DFT results

Ti2CoB2 (Cmmm); r²SCAN; cell volume: 104.7 Å³; number of formula units Z: 2; volume per atom: 10.47 Å³
HfZrGe2O8 (I-4); revTPSS; unit cell volume: 253.3 Å³; number of formula units Z: 2
KLaZr2O6 (Pmm2); MACE-MPA-0 (machine-learned potential); unit cell volume (Z = 1): 147.5 Å³
W5Ag (Cmmm); HSE06; unit cell volume: 193.3 Å³; number of formula units Z: 2; volume per atom: 16.11 Å³
BaB6 (Pm-3m); MS2; unit-cell volume (Z = 1): 76.85 Å³
AuCu5Sn2 (Pmm2); r²SCAN; conventional cell volume (Z = 1): 119.9 Å³
Sc3In3GaN7 (R3m); PBEsol; volume of the conventional unit cell (hexagonal axes): 483.0 Å³; number of formula units Z: 3
Ba2NiPt6Si (R-3m); r²SCAN; conventional cell volume (hexagonal axes): 616.8 Å³; number of atoms in the cell: 30
SrMg9Al3 (C2/m); PBEsol; unit cell volume: 582.9 Å³; number of atoms in the cell: 26; volume per atom: 22.42 Å³
BaTeH6 (C2); PET-MAD-S 1.6 (machine-learned potential); unit cell volume: 224.1 Å³; number of formula units Z: 2
Ti4Ge2N3 (P-3m1); r²SCAN; unit cell volume: 105.9 Å³; number of formula units Z: 1
TiTaRuCo (P4mm); PBE; cell volume (Z = 1): 58.61 Å³